First-principles data

| compound | space group | theory | result |
|---|---|---|---|
| ZrW2B4 | Immm | r2SCAN | Im ε_inter at ħω = 3 eV 14; Im ε_inter at ħω = 5 eV 12 |
| GaSn | Pm-3m | r2SCAN | Im ε_inter at ħω = 3 eV 5.0; Im ε_inter at ħω = 5 eV 1.0 |
| Ca2Pd3Ga4Si | P-4m2 | r2SCAN | Im ε_inter at ħω = 3 eV 8.0; Im ε_inter at ħω = 5 eV 5.9 |
| LaNi3ZnAl | P2/m | r2SCAN | Im ε_inter at ħω = 0.5 eV 89; Im ε_inter at ħω = 0.75 eV 42; Im ε_inter at ħω = 1 eV 35; Im ε_inter at ħω = 1.25 eV 28; Im ε_inter at ħω = 1.5 eV 20; Im ε_inter at ħω = 2 eV 17 |
| ZrGa2 | I41/amd | r2SCAN | Im ε_inter at ħω = 0.5 eV 55; Im ε_inter at ħω = 0.75 eV 44; Im ε_inter at ħω = 1 eV 33; Im ε_inter at ħω = 1.25 eV 30; Im ε_inter at ħω = 1.5 eV 26; Im ε_inter at ħω = 2 eV 23 |
| Au3Zn | I41/acd | r2SCAN | Im ε_inter at ħω = 3 eV 8.7; Im ε_inter at ħω = 5 eV 4.7 |
| BaCuBiAs | P4/nmm | r2SCAN+rVV10 | Im ε_inter at ħω = 3 eV 8.9; Im ε_inter at ħω = 5 eV 6.7 |
| Nb3V3Sb2 | R32 | r2SCAN | Im ε_inter at ħω = 0.5 eV 83; Im ε_inter at ħω = 0.75 eV 56; Im ε_inter at ħω = 1 eV 42; Im ε_inter at ħω = 1.25 eV 46; Im ε_inter at ħω = 1.5 eV 37; Im ε_inter at ħω = 2 eV 30 |
| RuCuZn2 | Fm-3m | r2SCAN | Im ε_inter at ħω = 0.5 eV 33; Im ε_inter at ħω = 0.75 eV 44; Im ε_inter at ħω = 1 eV 35; Im ε_inter at ħω = 1.25 eV 23; Im ε_inter at ħω = 1.5 eV 17; Im ε_inter at ħω = 2 eV 14 |
| Ca2In3Ga | Pmm2 | r2SCAN | Im ε_inter at ħω = 3 eV 12; Im ε_inter at ħω = 5 eV 4.5 |
| Ni6GaGe | P4/mmm | r2SCAN | Im ε_inter at ħω = 3 eV 8.9; Im ε_inter at ħω = 5 eV 7.7 |
| Bi6SbO12 | R-3 | r2SCAN | Im ε_inter at ħω = 0.5 eV 4.4; Im ε_inter at ħω = 0.75 eV 2.1; Im ε_inter at ħω = 1 eV 0.55; Im ε_inter at ħω = 1.25 eV 1.5; Im ε_inter at ħω = 1.5 eV 1.1; Im ε_inter at ħω = 2 eV 0.56 |